Computed values

Crystal, Symmetry, Case, experiment, Theory, Remark, Result
Al2Se3, P3m1, "sheet, 2 layers", "bulk Al2Se3 (defect wurtzite, P63mc): band gap 3.1 eV (300 K)", r2SCAN+rVV10, doubtful: the gap is so narrow that the bands may be crossed or inverted, calculated E_g (direct) 0.525 eV
gallium nitride (GaN), R3m, -0.8% biaxial strain in the (0001) plane, "unstrained GaN (2H, P63mc): band gap 3.4 eV", HSE06, -, calculated E_g (direct) 3.139 eV
Al₄Ti₃O₁₂, R3̄, -, -, HSE06, -, calculated E_g (direct) 4.439 eV
Al4P3As, P-4m2, +0.8% uniaxial strain along [100], -, HSE06, -, calculated E_g (direct) 2.158 eV
ZnTeO₄, P2/c, "+3.6% biaxial strain in the (010) plane, other dimensions held", -, r2SCAN+D3(BJ)-ATM+SOC, -, calculated E_g (direct) 1.363 eV
6H-Ba₃SrTa₂O₉, -, "+2.4% biaxial strain in the (0001) plane, other dimensions held", -, HSE06, -, calculated E_g (direct) 5.654 eV; strain energy per atom 13.19 meV per atom; mean in-plane stress σ_∥ (positive = tensile) 5.244 GPa
C₃HITe₃, P2₁/c, at 4 GPa, -, HSEsol+SOC, -, calculated E_g (direct) 1.380 eV
Sr2V2O7, -, "(110) film, about 12 Å thick (on the ordered crystal's own axes), with S for the outermost O", -, r2SCAN, -, calculated E_g (direct) 2.692 eV
SrTa2As2O11, Cm, -, -, HSE06, -, calculated E_g (direct) 4.737 eV
C6H2I2N2O, P212121, -, -, HSE06+D3(BJ), -, calculated E_g (direct) 2.586 eV; directionally averaged hole effective mass (harmonic mean) 2.071 m_0
ordered Ge₁.₅Si₁.₅N₄, R3, -0.75% biaxial strain in the (0001) plane, -, evGW0@r2SCAN, -, calculated E_g (direct) 5.393 eV
dolomite-type MgCdC2O6, R-3, "-4.5% uniaxial strain along [11-20], other dimensions held", -, r2SCAN, -, calculated E_g (direct) 5.439 eV
BaSrCa₄P₂Bi₂, I4mm, -, -, AK13, -, calculated E_g (direct) 2.469 eV
thallium gallium telluride (TlGaTe₂), Ama2, on the lattice of CsGaTe2, -, HSEsol, -, calculated E_g (direct) 1.456 eV
Cd6BeS7, R3m, -, -, GW (G0W0 from r2SCAN), -, calculated E_g (direct) 2.313 eV
HfTiSnS₆, Cm, "2D sheet, 2 layers", -, HSE06+D3(BJ), -, calculated E_g (direct) 1.737 eV